DFT-PBEsol predicts that monoclinic Zn4SSe3 [Cm, #8] (ε_biax = -1% in the (001) plane) has a static dielectric constant ε0 of 10.

r²SCAN+rVV10 gives tetragonal Sr4As2O [I4/mmm, #139] a single-axis rms displacement u_rms (Sr, 298 K) of 0.116 Å, a single-axis rms displacement u_rms (As, 298 K) of 0.104 Å and a single-axis rms displacement u_rms (O, 298 K) of 0.176 Å.

optB88-vdW gives TiNiSi-type NiMnSi a calculated energy band gap of 0.0 eV.

DFT-HSE06 gives Pm3OSF5 [Pm] (remark: 4f levels left out) a calculated energy band gap of 4.7 eV.

r²SCAN+U shifted to the HSE06 gap gives monoclinic Ti4Ca4O11 [Pm, #6] a calculated offset of the absorption onset above the band gap of 0.08 eV, an absorption threshold for vertical transitions at α = 10 μm⁻¹ of 1.17 eV, a direct contribution to the absorption coefficient at 589 nm of 11 per μm and an ideal solar conversion efficiency of a 0.5 micron thick PV cell without phonon-assisted absorption of 28.0 %.

DFT-r2SCAN gives rhombohedral InAgSe2 [R-3m, #166] a solar absorptance αs (opaque) of 67 %, a luminous transmittance T_lum for a 10 nm thin film of 50 %, a hyperbolic spectral bandwidth Δ(ħω) of 0.00 eV and a mean imaginary part of the interband dielectric function from 800 to 2500 nm of 1.8.

DFT-r2SCAN gives monoclinic HgZnTeSe [Cm, #8] a lowest zone-centre optic mode frequency (negative when imaginary) of 17.79 cm-1.

HSE06 + SOC predicts that electron transport in cubic TlPd3H [Pm-3m, #221] has a S at carrier concentration 1e+18 cm⁻³ and T = 900 K of 22 μV/K, a S at carrier concentration 1e+19 cm⁻³ and T = 900 K of 22 μV/K, a S at carrier concentration 1e+20 cm⁻³ and T = 900 K of 21 μV/K and a S at carrier concentration 1e+21 cm⁻³ and T = 900 K of 14 μV/K.

r²SCAN with HSE06 band edges gives interstitial H in Zn2SnSiN4 [Pmn21] (in the growth that favours it most) a formation energy at the VBM for charge state +1 of -0.41 eV, a formation energy at the VBM for charge state 0 of 2.12 eV and a formation energy at the VBM for charge state -1 of 5.28 eV.

PET-MAD-S 1.6 (machine-learned potential) gives ScZrZnCd [I4/mmm] a K0 of 82 GPa.

DFT-r2SCAN gives rhombohedral AlPrH6 [R-3m, #166] (remark: 4f levels left out) a calculated smallest direct band-gap energy Eg,dir of 3.25 eV.

DFT-r2SCAN gives orthorhombic Ho2S3 [Pnma, #62] a heat of formation of -2.4 eV per atom.